HSEsol run on Mg₂Sc₃Ni₂, (110) surface slab, thickness ≈ 11 Å, indices referred to the ordered cell, In substituted for the outermost Mg finished: N(E) within ~0.2 eV of E_F = 0.531 states/eV per atom, spin polarization near E_F = 7.44 %, maximum site-projected spin moment = 0.496 μB
MS-PBEl run on TiPdZnAl (F4̄3m), (110) face, 10.9 Å thick film finished: N(E) within ~0.2 eV of E_F = 0.367 states/eV per atom
LDA run on Ti₂Nb₃Ru₅ (P4/mmm), +4.5% [001]/[110] shear strain finished: N(E) within ~0.2 eV of E_F = 0.944 states/eV per atom
SCAN run on Nb₃Mo₃Al₂ (R32), constrained to the W₃Mo₃Al₂ lattice finished: N(E) within ~0.2 eV of E_F = 0.830 states/eV per atom
PBEsol run on TiPdS₂ (R3̄m) finished: N(E) within ~0.2 eV of E_F = 0.614 states/eV per atom, mean Fermi speed = 3.433 10⁵ m/s, Hill shear modulus = 33.34 GPa, Young's modulus (Voigt–Reuss–Hill average) = 89.58 GPa, elastic tensor component C11 = 112.9 GPa, elastic tensor component C12 = 38.88 GPa
optB88-vdW run on Zn₃Al (C2/m), under biaxial strain of -1% in the (010) plane finished: N(E) within ~0.2 eV of E_F = 0.280 states/eV per atom, mean Fermi speed = 13.68 10⁵ m/s
PBEsol run on AuCu3Sn4 (P-3m1), -1% uniaxial strain along [11-20] finished: N(E) within ~0.2 eV of E_F = 0.324 states/eV per atom, strain energy E_s = 0.332 meV per atom, uniaxial stress (+ tensile, − compressive) = -0.624 GPa
PBEsol run on Mn2CoInN (P4/mmm) finished: N(E) within ~0.2 eV of E_F = 0.920 states/eV per atom, spin polarization near E_F = -17.59 %, maximum site-projected spin moment = 1.577 μB, spin-orbit-induced magnetic anisotropy energy (positive for an easy axis) = 0.010 meV per atom, MCA energy density (+ easy axis, − easy plane) = 0.141 MJ/m³, orbital magnetic moment of the most magnetic element = 0.009 μB
HSE06 run on Sc₃FeGa₃Sn₂ (P6̄2m) finished: N(E) within ~0.2 eV of E_F = 0.128 states/eV per atom
PBEsol run on Hf₂MnRh (P4/mmm), ε_[110] = -1.6%, uniaxial finished: N(E) within ~0.2 eV of E_F = 0.292 states/eV per atom, mean Fermi speed = 3.804 10⁵ m/s, strain energy E_s = 2.541 meV per atom, uniaxial stress (+ tensile, − compressive) = -3.186 GPa
PBEsol run on Mo₂Ru₄AgAl (R3̄m) finished: N(E) within ~0.2 eV of E_F = 0.347 states/eV per atom
r2SCAN run on L12 Pt3Sn (Pm-3m), +2% biaxial strain in the (001) plane, other dimensions held finished: N(E) within ~0.2 eV of E_F = 0.296 states/eV per atom, mean Fermi speed = 3.111 10⁵ m/s, strain energy E_s = 18.23 meV per atom, mean in-plane stress σ_∥ (positive = tensile) = 8.430 GPa
HSE06 run on Sr₂Pt₂InSn₃ (Cm), (010) face, 6.6 Å thick film finished: N(E) within ~0.2 eV of E_F = 0.407 states/eV per atom
HSEsol+SOC run on Ti₅Zr (P6̄2m) finished: N(E) within ~0.2 eV of E_F = 0.649 states/eV per atom
mBEEF run on BaZn₂SiGe (Imm2), constrained to the BaZn₂AlGe lattice finished: N(E) within ~0.2 eV of E_F = 0.225 states/eV per atom
PBEsol run on Sr3Rh4Zn2, (001) film, about 8 Å thick (on the ordered crystal's own axes) finished: N(E) within ~0.2 eV of E_F = 1.006 states/eV per atom
HSE06 run on Sc₃RuGa₂Zn₃ (P6̄2m) finished: N(E) within ~0.2 eV of E_F = 0.695 states/eV per atom
PBEsol run on NbW₇ (P4/mmm), at 12 gigapascals finished: N(E) within ~0.2 eV of E_F = 0.370 states/eV per atom
PBEsol run on CoPt₃GeSi₃ (Pm) finished: N(E) within ~0.2 eV of E_F = 0.281 states/eV per atom
PBEsol run on Hf₆In₂N (P3̄m1), (0001) face, 15.3 Å thick film finished: N(E) within ~0.2 eV of E_F = 1.164 states/eV per atom
HSE06+D3(BJ) run on Hf₂TiS₂Se₄ (P3m1), -4.5% (0001) biaxial strain, out-of-plane dimension fixed finished: N(E) within ~0.2 eV of E_F = 0.091 states/eV per atom
vdW-DF3-opt2 run on L10 AuCu (P4/mmm), ε_[110] = -0.8%, uniaxial finished: N(E) within ~0.2 eV of E_F = 0.302 states/eV per atom, strain energy E_s = 0.251 meV per atom, uniaxial stress (+ tensile, − compressive) = -0.573 GPa
PBEsol run on Ru₂CoSi (F4̄3m) finished: N(E) within ~0.2 eV of E_F = 1.403 states/eV per atom, mean Fermi speed = 2.080 10⁵ m/s, spin polarization near E_F = -19.54 %, maximum site-projected spin moment = 1.341 μB
GFN1-xTB (tight binding) run on Nb5Se4 (I4/m), +1.5% uniaxial strain along [100] finished: N(E) within ~0.2 eV of E_F = 1.509 states/eV per atom